| Compound | Space group | Method | Result |
|---|---|---|---|
| AgCo3Fe2O8 | R3m | PBE+U | unit cell volume (hexagonal axes) 442.7 Å³; number of atoms in the cell 42 |
| rock-salt scandium arsenide | Fm-3m | PBEsol | unit-cell volume (Z = 4) 158.6 Å³ |